We ran r2SCAN+U on B4 Cr3 La1 O12 in No. 155 and found that its highest longitudinal piezoelectric charge constant is 7.1 pC/N, its maximum longitudinal piezoelectric stress coefficient is 0.77 C/m2, its highest e31,f of a substrate-clamped film is 1.34 C/m2, its piezoelectric d coefficient for hydrostatic loading is 0.0 pC/N and its largest shear component of the piezoelectric tensor dij is 17.0 pC/N.